Simulation summary

Formula, Space group, System, Theory, Remark, Result
rhombohedral Pb3MgSe2Te2, "R3m, No. 160", -, DFT-r2SCAN, -, m_h* (harmonic average over directions) 0.183 m_e
Zn5SeTe4, I-4m2, -, DFT (LDA), -, m_h* (harmonic average over directions) 0.178 m_e
tetragonal ordered W0.75Mo0.25O3, "I4mm, No. 107", at 6 GPa, MS2, doubtful, m_h* (harmonic average over directions) 1.584 m_e
CaMgSe2, R-3m, -, vdW-DF-C09, -, m_h* (harmonic average over directions) 0.392 m_e
tetragonal BaMgO2, "P4/nmm, No. 129", -, DFT-r2SCAN, doubtful, m_h* (harmonic average over directions) 1.541 m_e
Cu2GaAlO4, P-3m1, -, optB88-vdW, doubtful, m_h* (harmonic average over directions) 4.523 m_e
Ba2Sr2Ti2Se5S3, P1, -, DFT-PBEsol, doubtful, m_h* (harmonic average over directions) 1.342 m_e
trigonal ZrVI6, "P-31m, No. 162", -, r2SCAN+D3(BJ), -, m_h* (harmonic average over directions) 1.444 m_e; highest spin moment of any atom 2.529 μB
changchengite (IrBiS), -, -2.4% uniaxial strain along [001], r2SCAN+D3(BJ)+SOC, doubtful, m_h* (harmonic average over directions) 0.383 m_e
rhombohedral LiHgSeH, "R-3m, No. 166", -, PBEsol+D3(BJ), doubtful: it relaxed to a cell whose proportions differ from the given one's by over 8%, m_h* (harmonic average over directions) 0.323 m_e
monoclinic C10H8N2Te2, "P21/c, No. 14", -, DFT (LDA), doubtful, m_h* (harmonic average over directions) 3.174 m_e
Rb6OPo2, P-3m1, -, DFT-r2SCAN, doubtful, m_h* (harmonic average over directions) 1.242 m_e
monoclinic C18H16S2, "P21/c, No. 14", at 1.5 GPa, optB88-vdW, doubtful, m_h* (harmonic average over directions) 3.088 m_e
KZrO3, C2/m, -, r2SCAN-L, doubtful, m_h* (harmonic average over directions) 3.590 m_e
Cu4Zn2SiGeSe5S3, P1, -, DFT-PBEsol, -, m_h* (harmonic average over directions) 0.262 m_e; modulus of rigidity (Hill average) 32.00 GPa; Hill-averaged Young's modulus 84.25 GPa; largest normal-mode wavenumber at the simulation cell's Brillouin-zone center 464.5 cm-1; Cu4Zn2Si2Se5S3–Cu4Zn2Ge2Se5S3 mixing energy (P1 endmembers as reference) -0.671 meV/atom; Poisson's ratio (Voigt–Reuss–Hill average) 0.317
AgIn4AlSe8, P-42m, -, PBEsol+U, -, m_h* (harmonic average over directions) 0.990 m_e